First-principles data

Within rVV10, Cd2SSe (Amm2) is found to have a volume of the unit cell of 194.0 Å³, a number of formula units Z of 2 and a volume per atom of 24.25 Å³.
CsPbI2Br (Pnma) was studied in PBE0, where its volume of the unit cell equals 929.0 Å³, its number of atoms in the cell equals 20 and its volume per atom equals 46.45 Å³.
Nb2Be (I4/mcm) was studied in r²SCAN, where its volume of the unit cell equals 178.1 Å³, its number of atoms in the cell equals 12 and its volume per atom equals 14.84 Å³.
Within r²SCAN, La6WO12 (R-3) is found to have a volume of the unit cell (hexagonal axes, Z = 3) of 913.7 Å³.
Ru4NiPt3P4 (P-43m) was studied in HSE06, where its volume of the unit cell (Z = 1) equals 165.8 Å³.
CaYZn2Ga4 (Amm2) was studied in PET-MAD-S 1.6 (machine-learned potential), where its volume of the unit cell (16 atoms) equals 302.8 Å³ and its volume per atom equals 18.93 Å³.
ε-Bi2O3 was studied in r²SCAN, where its volume of the unit cell (20 atoms) equals 363.5 Å³.
LiGdHfO4 (Pnma) was studied in r2SCAN+rVV10, where its volume of the unit cell (28 atoms) equals 334.3 Å³ and its volume per atom equals 11.94 Å³.